{"formula": "rhombohedral ZnAlPSe", "sg": "R3m", "case": "Al on the Zn site (Al_Zn)", "xc": "r2SCAN with HSE06 band edges", "remark": "further charges may be stable", "E(−/+) - E_VBM [eV]": 2.84, "E_CBM - E(−/+) [eV]": 0.07}
{"formula": "orthorhombic BaSiO3", "sg": "P212121", "case": "P on the Si site (P_Si)", "xc": "DD-RSH-CAM", "E(−/+) - E_VBM [eV]": 6.83, "E_CBM - E(−/+) [eV]": 1.78}
{"formula": "monoclinic Nd(IO3)3", "sg": "P21/c", "case": "interstitial O (O_i)", "xc": "DD-RSH-CAM", "remark": "4f levels left out", "E(0/2+) - E_VBM [eV]": 2.24, "E_CBM - E(0/2+) [eV]": 4.07, "E(2−/0) - E_VBM [eV]": 3.33, "E_CBM - E(2−/0) [eV]": 2.97}
{"formula": "monoclinic Cu2TiTe3", "sg": "C2/m", "case": "Ti on the Cu site (Ti_Cu), Wyck. 4i, x/a = 0.05, y/b = 0, z/c = 0.15", "xc": "r2SCAN with HSE06 band edges", "remark": "further charges may be stable", "E(0/+) - E_VBM [eV]": 0.30, "E_CBM - E(0/+) [eV]": 0.10}
{"formula": "monoclinic SbS2", "sg": "C2/m", "case": "S monovacancy (V_S), Wyck. 4i, x/a = 0.42, y/b = 0, z/c = 0.45", "xc": "DD-RSH-CAM", "E(2−/0) - E_VBM [eV]": 1.23, "E_CBM - E(2−/0) [eV]": 0.50}
{"formula": "amorphous InGaZnO4", "case": "Os on In's site, mean over sites", "xc": "HSE06", "remark": "this method failed its lab check; a learned potential made the glass; often metastable", "E(0/+) - E_VBM [eV]": 3.13, "E_CBM - E(0/+) [eV]": -0.40, "E(−/0) - E_VBM [eV]": 3.77, "E_CBM - E(−/0) [eV]": -1.05, "E(−/+) - E_VBM [eV]": 3.45, "E_CBM - E(−/+) [eV]": -0.73}
{"formula": "rhombohedral ordered LiTa0.5Nb0.5O3", "sg": "R3", "case": "W on the Ta site (W_Ta)", "xc": "r2SCAN with HSE06 band edges", "remark": "further charges may be stable", "E(0/+) - E_VBM [eV]": 4.17, "E_CBM - E(0/+) [eV]": 0.93}
{"formula": "MgHg3Te4", "sg": "P-43m", "case": "Hg on Te's site", "xc": "DD-RSH-CAM", "E(0/2+) - E_VBM [eV]": 0.85, "E_CBM - E(0/2+) [eV]": 0.17}
{"formula": "hexagonal Na3As", "sg": "P63/mmc", "case": "N on the As site (N_As)", "xc": "r2SCAN with HSE06 band edges", "remark": "further charges may be stable", "E(0/+) - E_VBM [eV]": 0.27, "E_CBM - E(0/+) [eV]": 0.47}
{"formula": "perovskite YGaO3", "sg": "Pnma", "case": "interstitial Ga (Ga_i)", "xc": "r2SCAN with HSE06 band edges", "remark": "further charges may be stable", "E(2+/3+) - E_VBM [eV]": 3.89, "E_CBM - E(2+/3+) [eV]": 1.93, "E(+/2+) - E_VBM [eV]": 4.87, "E_CBM - E(+/2+) [eV]": 0.95}
{"formula": "tetragonal AgCuHgSiS4", "sg": "I-4", "case": "N on the S site (N_S)", "xc": "r2SCAN with HSE06 band edges", "remark": "further charges may be stable", "E(−/0) - E_VBM [eV]": 0.58, "E_CBM - E(−/0) [eV]": 0.88}
{"formula": "β-ZnC2O4", "case": "C monovacancy (V_C)", "xc": "HSE06", "E(0/+) - E_VBM [eV]": 1.25, "E_CBM - E(0/+) [eV]": 3.93, "E(−/0) - E_VBM [eV]": 3.05, "E_CBM - E(−/0) [eV]": 2.13, "E(2−/−) - E_VBM [eV]": 3.12, "E_CBM - E(2−/−) [eV]": 2.06}
{"formula": "hexagonal GaS", "case": "Ga monovacancy (V_Ga)", "xc": "r2SCAN+rVV10 with HSE06 band edges", "remark": "further charges may be stable", "E(−/0) - E_VBM [eV]": 0.32, "E_CBM - E(−/0) [eV]": 2.01, "E(3−/−) - E_VBM [eV]": 2.30, "E_CBM - E(3−/−) [eV]": 0.03}
{"formula": "cubic Ba2AlNbO6", "sg": "Fm-3m", "case": "N on the O site (N_O)", "xc": "DD-RSH-CAM", "E(0/+) - E_VBM [eV]": 2.30, "E_CBM - E(0/+) [eV]": 3.26, "E(−/0) - E_VBM [eV]": 2.37, "E_CBM - E(−/0) [eV]": 3.19}
{"formula": "Ba2SrWO6", "sg": "C2/m", "case": "N on O's site, site 8j at 0.04 0.27 0.32", "xc": "DD-RSH-CAM", "remark": "further charges may be stable", "E(2+/3+) - E_VBM [eV]": 1.73, "E_CBM - E(2+/3+) [eV]": 3.88, "E(+/2+) - E_VBM [eV]": 2.88, "E_CBM - E(+/2+) [eV]": 2.73, "E(−/+) - E_VBM [eV]": 2.98, "E_CBM - E(−/+) [eV]": 2.63}
{"formula": "monoclinic SrZn2(AsO4)2", "sg": "P21/c", "case": "Li on the Zn site (Li_Zn), 4e site (0.43, 0.07, 0.72)", "xc": "HSE06", "E(−/0) - E_VBM [eV]": 1.09, "E_CBM - E(−/0) [eV]": 3.98}